r2SCAN predicts that Ti2CSb [R-3m] has an unscreened plasma energy of the conduction electrons of 5.42 eV, a smallest principal Drude plasma energy ħω_p of 3.50 eV, an energy of the lowest plasmon mode of 16.11 eV, a −ε1/ε2 at 633 nm of 0.19, a percentage of solar radiation absorbed by an opaque slab of 41 % and a visible light transmittance of a 10 nm film of 28 %.

r2SCAN gives DyPtSn [P-62m] an unscreened plasma energy of the conduction electrons of 2.95 eV, a smallest principal Drude plasma energy ħω_p of 2.30 eV, an energy of the lowest plasmon mode of 14.76 eV, a percentage of solar radiation absorbed by an opaque slab of 49 %, a visible light transmittance of a 10 nm film of 24 % and a width of the hyperbolic region of 0.01 eV.

r2SCAN predicts that the Mg-Rh-Pt compound Mg3Rh2Pt [P-3m1] has an unscreened plasma energy of the conduction electrons of 6.13 eV, a smallest principal Drude plasma energy ħω_p of 5.86 eV, an energy of the lowest plasmon mode of 15.37 eV, a −ε1/ε2 at 633 nm of 0.56, a percentage of solar radiation absorbed by an opaque slab of 33 % and a visible light transmittance of a 10 nm film of 29 %.

r2SCAN predicts that the Y-Cu-Sn compound YCuSn [P63mc] has an unscreened plasma energy of the conduction electrons of 1.93 eV, a smallest principal Drude plasma energy ħω_p of 1.28 eV, an energy of the lowest plasmon mode of 13.65 eV, a percentage of solar radiation absorbed by an opaque slab of 50 %, a visible light transmittance of a 10 nm film of 18 % and a width of the hyperbolic region of 0.05 eV.

r2SCAN predicts that the Zr-Co-Ru compound Zr4CoRu3 [P4/mmm] has an unscreened plasma energy of the conduction electrons of 4.10 eV, a smallest principal Drude plasma energy ħω_p of 3.41 eV, an energy of the lowest plasmon mode of 12.83 eV, a percentage of solar radiation absorbed by an opaque slab of 46 %, a visible light transmittance of a 10 nm film of 22 % and a width of the hyperbolic region of 0.00 eV.

r2SCAN gives dinickel germanide [P4/nmm] an unscreened plasma energy of the conduction electrons of 3.07 eV, a smallest principal Drude plasma energy ħω_p of 2.72 eV, an energy of the lowest plasmon mode of 18.17 eV, a −ε1/ε2 at 633 nm of 0.15, a percentage of solar radiation absorbed by an opaque slab of 39 % and a visible light transmittance of a 10 nm film of 23 %.

r2SCAN predicts that ordered PdGa0.25Al0.75 [R-3m] has an unscreened plasma energy of the conduction electrons of 8.04 eV, a smallest principal Drude plasma energy ħω_p of 7.95 eV, an energy of the lowest plasmon mode of 18.16 eV, a −ε1/ε2 at 633 nm of 3.8, a percentage of solar radiation absorbed by an opaque slab of 26 % and a visible light transmittance of a 10 nm film of 69 %.

r2SCAN gives Y2AuSi [Amm2] an unscreened plasma energy of the conduction electrons of 2.73 eV, a smallest principal Drude plasma energy ħω_p of 1.88 eV, an energy of the lowest plasmon mode of 13.54 eV, a percentage of solar radiation absorbed by an opaque slab of 50 %, a visible light transmittance of a 10 nm film of 27 % and a width of the hyperbolic region of 0.00 eV.

r2SCAN gives the La-Zn compound La7Zn [Fm-3m] an unscreened plasma energy of the conduction electrons of 3.07 eV, an energy of the lowest plasmon mode of 9.46 eV, a −ε1/ε2 at 633 nm of 0.94, a percentage of solar radiation absorbed by an opaque slab of 24 %, a visible light transmittance of a 10 nm film of 18 % and an absorptive part ε2 of the interband dielectric function averaged from 800 to 2500 nm of 78.

r2SCAN predicts that the Li-Sc-Pt-In compound LiScPtIn [F-43m] has an unscreened plasma energy of the conduction electrons of 4.25 eV, an energy of the lowest plasmon mode of 1.27 eV, a width of the transparency window above the plasmon of 0.00 eV, a percentage of solar radiation absorbed by an opaque slab of 53 %, a visible light transmittance of a 10 nm film of 22 % and an absorptive part ε2 of the interband dielectric function averaged from 800 to 2500 nm of 4.6.

r2SCAN gives Pd8GeSb2 [Immm] an unscreened plasma energy of the conduction electrons of 3.71 eV, a smallest principal Drude plasma energy ħω_p of 3.37 eV, a −ε1/ε2 at 633 nm of 0.36, a percentage of solar radiation absorbed by an opaque slab of 38 %, a visible light transmittance of a 10 nm film of 26 % and a width of the hyperbolic region of 0.00 eV.

r2SCAN+rVV10 gives barium palladium arsenide (Ba2PdAs2) [C2/m] an unscreened plasma energy of the conduction electrons of 2.00 eV, a smallest principal Drude plasma energy ħω_p of 0.92 eV, an energy of the lowest plasmon mode of 10.76 eV, a percentage of solar radiation absorbed by an opaque slab of 62 %, a visible light transmittance of a 10 nm film of 42 % and a width of the hyperbolic region of 0.44 eV.

r2SCAN gives Ti3Mn3Ge2Si [P-62m] an unscreened plasma energy of the conduction electrons of 2.18 eV, a smallest principal Drude plasma energy ħω_p of 1.50 eV, an energy of the lowest plasmon mode of 18.52 eV, a −ε1/ε2 at 633 nm of 0.00, a percentage of solar radiation absorbed by an opaque slab of 46 % and a visible light transmittance of a 10 nm film of 27 %.

r2SCAN gives Nb2Fe5SiB2 [P4/mbm] an unscreened plasma energy of the conduction electrons of 2.22 eV, a smallest principal Drude plasma energy ħω_p of 1.25 eV, a percentage of solar radiation absorbed by an opaque slab of 46 %, a visible light transmittance of a 10 nm film of 14 %, a width of the hyperbolic region of 0.00 eV and an absorptive part ε2 of the interband dielectric function averaged from 800 to 2500 nm of 20.

r2SCAN+U gives barium praseodymium manganese oxide (BaPrMn2O5) [P4/mmm] an unscreened plasma energy of the conduction electrons of 2.64 eV, a smallest principal Drude plasma energy ħω_p of 0.03 eV, an energy of the lowest plasmon mode of 1.49 eV, an interband absorption edge of 2.94 eV, a width of the transparency window above the plasmon of 1.45 eV and a percentage of solar radiation absorbed by an opaque slab of 73 %.

r2SCAN gives the Ba-Al-Sn compound Ba3Al2Sn2 [Immm] an unscreened plasma energy of the conduction electrons of 1.93 eV, a smallest principal Drude plasma energy ħω_p of 0.63 eV, an energy of the lowest plasmon mode of 10.20 eV, an interband absorption edge of 0.31 eV, a percentage of solar radiation absorbed by an opaque slab of 59 % and a visible light transmittance of a 10 nm film of 30 %.

r2SCAN predicts that gold zinc silicide (Au8Zn2Si) [Immm] has an unscreened plasma energy of the conduction electrons of 6.65 eV, a smallest principal Drude plasma energy ħω_p of 5.85 eV, a −ε1/ε2 at 633 nm of 1.1, a percentage of solar radiation absorbed by an opaque slab of 26 %, a visible light transmittance of a 10 nm film of 31 % and a width of the hyperbolic region of 0.00 eV.

r2SCAN+rVV10 predicts that ordered Y3AsTe1.5Se0.5 [C2/m] has an unscreened plasma energy of the conduction electrons of 3.42 eV, a smallest principal Drude plasma energy ħω_p of 2.66 eV, an energy of the lowest plasmon mode of 1.82 eV, a width of the transparency window above the plasmon of 0.00 eV, a percentage of solar radiation absorbed by an opaque slab of 56 % and a visible light transmittance of a 10 nm film of 63 %.

r2SCAN predicts that the Rh-Ir-Al compound RhIr2Al3 [P4/mmm] has an unscreened plasma energy of the conduction electrons of 4.29 eV, a smallest principal Drude plasma energy ħω_p of 4.23 eV, an energy of the lowest plasmon mode of 21.32 eV, a percentage of solar radiation absorbed by an opaque slab of 49 %, a visible light transmittance of a 10 nm film of 33 % and a width of the hyperbolic region of 0.00 eV.

r2SCAN+rVV10 gives La4SiAs2 [I-42d] an unscreened plasma energy of the conduction electrons of 2.05 eV, an energy of the lowest plasmon mode of 12.98 eV, a percentage of solar radiation absorbed by an opaque slab of 56 %, a visible light transmittance of a 10 nm film of 45 %, a width of the hyperbolic region of 0.00 eV and an absorptive part ε2 of the interband dielectric function averaged from 800 to 2500 nm of 15.

r2SCAN predicts that the Ba-Cu-Al compound Ba2Cu3Al5 [Ibam] has an unscreened plasma energy of the conduction electrons of 3.60 eV, a smallest principal Drude plasma energy ħω_p of 3.03 eV, an energy of the lowest plasmon mode of 11.43 eV, a −ε1/ε2 at 633 nm of 0.44, a percentage of solar radiation absorbed by an opaque slab of 38 % and a visible light transmittance of a 10 nm film of 32 %.

r2SCAN predicts that the Ba-Mg-Pt-Zn compound BaMgPt2Zn [I-4m2] has an unscreened plasma energy of the conduction electrons of 3.95 eV, a smallest principal Drude plasma energy ħω_p of 3.90 eV, a percentage of solar radiation absorbed by an opaque slab of 43 %, a visible light transmittance of a 10 nm film of 34 % and a width of the hyperbolic region of 0.00 eV.

r2SCAN gives Co3Al3Si [R-3m] an unscreened plasma energy of the conduction electrons of 5.48 eV, a smallest principal Drude plasma energy ħω_p of 5.42 eV, a −ε1/ε2 at 633 nm of 0.28, a percentage of solar radiation absorbed by an opaque slab of 44 %, a visible light transmittance of a 10 nm film of 40 % and an absorptive part ε2 of the interband dielectric function averaged from 800 to 2500 nm of 19.

r2SCAN predicts that yttrium palladium silicide (Y2Pd6Si) [Fm-3m] has an unscreened plasma energy of the conduction electrons of 2.74 eV, an energy of the lowest plasmon mode of 10.77 eV, a percentage of solar radiation absorbed by an opaque slab of 43 %, a visible light transmittance of a 10 nm film of 26 % and an absorptive part ε2 of the interband dielectric function averaged from 800 to 2500 nm of 46.

r2SCAN predicts that the Y-Zn-Sn compound YZnSn [P63/mmc] has an unscreened plasma energy of the conduction electrons of 2.22 eV, a smallest principal Drude plasma energy ħω_p of 1.66 eV, an energy of the lowest plasmon mode of 13.73 eV, a percentage of solar radiation absorbed by an opaque slab of 47 %, a visible light transmittance of a 10 nm film of 21 % and a width of the hyperbolic region of 0.01 eV.

r2SCAN gives barium nickel phosphide (BaNi2P4) [Fddd] an unscreened plasma energy of the conduction electrons of 2.66 eV, a smallest principal Drude plasma energy ħω_p of 2.33 eV, an energy of the lowest plasmon mode of 16.84 eV, a percentage of solar radiation absorbed by an opaque slab of 54 %, a visible light transmittance of a 10 nm film of 31 % and a width of the hyperbolic region of 0.00 eV.

r2SCAN gives Ti2NbN [R-3m] an unscreened plasma energy of the conduction electrons of 4.26 eV, a smallest principal Drude plasma energy ħω_p of 3.68 eV, an energy of the lowest plasmon mode of 17.13 eV, a percentage of solar radiation absorbed by an opaque slab of 42 %, a visible light transmittance of a 10 nm film of 22 % and a width of the hyperbolic region of 0.00 eV.

r2SCAN predicts that the Ca-Ga-Al compound Ca2Ga2Al5 [P4/mmm] has an unscreened plasma energy of the conduction electrons of 5.36 eV, a smallest principal Drude plasma energy ħω_p of 4.16 eV, an energy of the lowest plasmon mode of 13.92 eV, a −ε1/ε2 at 633 nm of 0.10, a percentage of solar radiation absorbed by an opaque slab of 33 % and a visible light transmittance of a 10 nm film of 11 %.

r2SCAN predicts that calcium platinum gold boride (CaPt3AuB) [P6/mmm] has an unscreened plasma energy of the conduction electrons of 4.65 eV, a smallest principal Drude plasma energy ħω_p of 3.50 eV, a −ε1/ε2 at 633 nm of 0.26, a percentage of solar radiation absorbed by an opaque slab of 39 %, a visible light transmittance of a 10 nm film of 27 % and a width of the hyperbolic region of 0.00 eV.

r2SCAN predicts that the Nb-W-Pd compound NbWPd6 [Pmm2] has an unscreened plasma energy of the conduction electrons of 3.72 eV, a smallest principal Drude plasma energy ħω_p of 2.76 eV, an energy of the lowest plasmon mode of 9.39 eV, a percentage of solar radiation absorbed by an opaque slab of 40 %, a visible light transmittance of a 10 nm film of 13 % and a width of the hyperbolic region of 0.00 eV.

r2SCAN predicts that nickel zinc silicide (Ni9ZnSi2) [P4/mmm] has an unscreened plasma energy of the conduction electrons of 3.01 eV, a smallest principal Drude plasma energy ħω_p of 2.58 eV, an energy of the lowest plasmon mode of 18.96 eV, a −ε1/ε2 at 633 nm of 0.48, a percentage of solar radiation absorbed by an opaque slab of 33 % and a visible light transmittance of a 10 nm film of 19 %.

r2SCAN predicts that the In-Ga-Sn compound In5Ga2Sn2 [C2/m] has an unscreened plasma energy of the conduction electrons of 5.65 eV, a smallest principal Drude plasma energy ħω_p of 5.02 eV, an energy of the lowest plasmon mode of 12.06 eV, a −ε1/ε2 at 633 nm of 1.1, a percentage of solar radiation absorbed by an opaque slab of 19 % and a visible light transmittance of a 10 nm film of 13 %.